DFT results

With r2SCAN+rVV10, we obtain for rhombohedral Hf2PS2 [R-3m, rhombohedral] a layer strain when freed of 0.0 %, a layer spacing in the crystal of 8.91 Å and a shortest contact between layers of 3.63 Å.

Calculations on tetragonal Ni5SbSe2 [I4/mmm, tetragonal] with r2SCAN+rVV10 yield a layer strain when freed of 0.0 %, a layer spacing in the crystal of 8.88 Å and a shortest contact between layers of 3.61 Å.

With r2SCAN+rVV10, we obtain for tetragonal TaSiSe [P4/nmm, tetragonal] a layer strain when freed of 0.0 %, a layer spacing in the crystal of 9.52 Å and a shortest contact between layers of 3.89 Å.

With r2SCAN+rVV10, we obtain for rhombohedral LaHBrCl [R3m, rhombohedral] a layer strain when freed of 0.0 %, a layer spacing in the crystal of 6.70 Å and a shortest contact between layers of 3.79 Å.